{"formula": "MnOs", "sg": "Pmma", "xc": "r2SCAN+DMFT at 600 K with a fixed double counting", "relative DMFT spectral weight of the magnetic ions at the poorer gap edge (taken as 0 for no gap or a gap set by a wide band) [%]": 0.00}
{"formula": "VO", "sg": "Pmmn", "xc": "r2SCAN+DMFT at 600 K", "relative DMFT spectral weight of the magnetic ions at the poorer gap edge (taken as 0 for no gap or a gap set by a wide band) [%]": 92}
{"formula": "Al4CoFe3", "sg": "No. 123", "xc": "r2SCAN+DMFT at 600 K with a fixed double counting", "relative DMFT spectral weight of the magnetic ions at the poorer gap edge (taken as 0 for no gap or a gap set by a wide band) [%]": 0.00, "mean long-time local moment on iron in dynamical mean-field theory [μB]": 1.07}
{"formula": "Pd14CoTh4Y", "sg": "No. 12", "case": "double counting: fixed, bands: pbesol, kelvin: 600", "xc": "PBEsol+DMFT at 600 K with a fixed double counting", "relative DMFT spectral weight of the magnetic ions at the poorer gap edge (taken as 0 for no gap or a gap set by a wide band) [%]": 0.00}
{"formula": "Mn3Mo3B8", "sg": "No. 25", "xc": "r2SCAN+DMFT at 600 K with a fixed double counting", "relative DMFT spectral weight of the magnetic ions at the poorer gap edge (taken as 0 for no gap or a gap set by a wide band) [%]": 0.00, "mean long-time local moment on manganese in dynamical mean-field theory [μB]": 1.50}
{"formula": "Ti2NiLa4N7", "sg": "No. 71", "case": "double counting: fixed, bands: r2scan, kelvin: 600", "xc": "r2SCAN+DMFT at 600 K with a fixed double counting", "relative DMFT spectral weight of the magnetic ions at the poorer gap edge (taken as 0 for no gap or a gap set by a wide band) [%]": 0.00}
{"formula": "NiFe3", "sg": "No. 65", "xc": "PBEsol+DMFT at 600 K with a fixed double counting", "relative DMFT spectral weight of the magnetic ions at the poorer gap edge (taken as 0 for no gap or a gap set by a wide band) [%]": 0.00, "mean long-time local moment on iron in dynamical mean-field theory [μB]": 1.97}
{"formula": "Al2Co3Fe", "sg": "No. 164", "case": "double counting: fixed, bands: pbesol, kelvin: 600", "xc": "PBEsol+DMFT at 600 K with a fixed double counting", "relative DMFT spectral weight of the magnetic ions at the poorer gap edge (taken as 0 for no gap or a gap set by a wide band) [%]": 0.00}
{"formula": "monoclinic vanadium dioxide", "sg": "No. 14", "case": "u: 7.5, double counting: following, bands: pbesol, kelvin: 600", "xc": "PBEsol+DMFT at 600 K with U = 7.5 eV", "relative DMFT spectral weight of the magnetic ions at the poorer gap edge (taken as 0 for no gap or a gap set by a wide band) [%]": 0.00}
{"formula": "Au2PdV2", "sg": "No. 12", "case": "double counting: fixed, bands: pbesol, kelvin: 600", "xc": "PBEsol+DMFT at 600 K with a fixed double counting", "relative DMFT spectral weight of the magnetic ions at the poorer gap edge (taken as 0 for no gap or a gap set by a wide band) [%]": 0.00}
{"formula": "AlVB2O6", "sg": "No. 148", "case": "double counting: following, bands: r2scan, kelvin: 600", "xc": "r2SCAN+DMFT at 600 K", "relative DMFT spectral weight of the magnetic ions at the poorer gap edge (taken as 0 for no gap or a gap set by a wide band) [%]": 91}
{"formula": "Ti4NiMgN6", "sg": "No. 12", "case": "double counting: fixed, bands: pbesol, kelvin: 600", "xc": "PBEsol+DMFT at 600 K with a fixed double counting", "relative DMFT spectral weight of the magnetic ions at the poorer gap edge (taken as 0 for no gap or a gap set by a wide band) [%]": 0.00}